Computed values

| compound | space group | method | r2SCAN λ⟨ω²⟩ with spin-orbit correction where applied [meV²] | logarithmic average phonon frequency ω_log in r2SCAN, including any spin-orbit correction [meV] |
|---|---|---|---|---|
| tetragonal Sc₄GeS₃ | #139 | DFT-r2SCAN | 219 | 23.2 |
| trigonal CuRh₂ | #164 | DFT-r2SCAN | 126 | 19.7 |